Task: estimate the r²SCAN+rVV10 result for Zn4Sb3Te in I-42m.
Answer: cell volume V 437.9 Å³ and number of formula units Z 2

Q: What does GGA-PBEsol give for hexagonal VTaC2 in No. 174?
A: The cell volume V is 125.6 Å³ and the number of formula units Z is 3.

Task: estimate the r²SCAN result for orthorhombic Sr2Y2AgAuSe2Te4 in No. 38.
Answer: cell volume V 694.0 Å³ and number of formula units Z 2

Q: What does GGA-PBEsol give for rhombohedral BaIrGe2 in No. 166?
A: The cell volume V (hexagonal axes, 12 atoms) is 268.3 Å³.

Task: estimate the PET-OMat-S (machine-learned potential) result for W in Fm-3m.
Answer: cell volume V (4 atoms) 65.89 Å³ and volume per atom 16.47 Å³

Q: What does PET-OMAD-S (machine-learned potential) give for hexagonal Sc3Rh2In3 in No. 189?
A: The cell volume V is 153.4 Å³, the number of atoms in the cell is 8 and the volume per atom is 19.17 Å³.

Q: What does MACE-MPA-0+D3(BJ) (machine-learned potential) give for cubic In4Sb3P in No. 215?
A: The cell volume V (8 atoms) is 258.4 Å³.

Task: estimate the r²SCAN+rVV10 result for YZnAsO in P4/nmm.
Answer: cell volume V (Z = 2) 135.8 Å³

Task: estimate the B3LYP result for CeAl2 in Fd-3m.
Answer: cell volume V (Z = 8) 545.0 Å³

Task: estimate the r²SCAN+rVV10 result for monoclinic SbF3 in No. 12.
Answer: cell volume V 259.4 Å³ and number of formula units Z 4

Q: What does r²SCAN give for tetragonal Be9Al2P8 in No. 81?
A: The cell volume V (19 atoms) is 278.5 Å³ and the volume per atom is 14.66 Å³.

Task: estimate the PET-MAD-S 1.6 (machine-learned potential) result for cubic Te in No. 221.
Answer: cell volume V (1 atom) 32.43 Å³

Task: estimate the SevenNet-l3i5 (machine-learned potential) result for rhombohedral Ba3Lu4O9 in No. 155.
Answer: cell volume V (hexagonal axes, Z = 3) 787.4 Å³ and volume per atom 16.40 Å³

Task: estimate the GGA-PBE result for rhombohedral TaNbC2 in No. 166.
Answer: cell volume V (hexagonal axes) 135.2 Å³ and number of formula units Z 3

Task: estimate the MACE-MPA-0 (machine-learned potential) result for hexagonal CaMgPH in No. 186.
Answer: cell volume V (8 atoms) 148.4 Å³

Q: What does r²SCAN+D3(BJ) give for SnSiGe2S4Se4 in C2/m?
A: The cell volume V is 523.2 Å³ and the number of formula units Z is 2.

Task: estimate the r²SCAN result for rhombohedral KHS in No. 160.
Answer: cell volume V (hexagonal axes, 9 atoms) 208.1 Å³ and volume per atom 23.12 Å³

Task: estimate the r²SCAN+rVV10 result for tetragonal Pb2CoO2Cl2 in No. 139.
Answer: cell volume V (14 atoms) 253.2 Å³

Task: estimate the HSE06 result for tetragonal CsN3 in No. 123.
Answer: cell volume V (Z = 1) 93.69 Å³

Q: What does r²SCAN+rVV10 give for NaGdHg30Se8S24 in Cm?
A: The cell volume V is 3379 Å³ and the number of formula units Z is 2.

Q: What does r²SCAN give for CrTi3V8O28 in R-3?
A: The cell volume V (hexagonal axes, 120 atoms) is 1858 Å³ and the volume per atom is 15.48 Å³.

Task: estimate the r²SCAN result for CaNi3Al2 in Cmmm.
Answer: cell volume V 179.2 Å³, number of formula units Z 2 and volume per atom 14.93 Å³

Q: What does r²SCAN+rVV10 give for tetragonal YBiIrO5 in No. 129?
A: The cell volume V is 231.2 Å³, the number of atoms in the cell is 16 and the volume per atom is 14.45 Å³.

Task: estimate the GGA-PBEsol result for monoclinic CoNi2Cu3Sn2 in No. 6.
Answer: cell volume V (Z = 1) 103.7 Å³ and volume per atom 12.97 Å³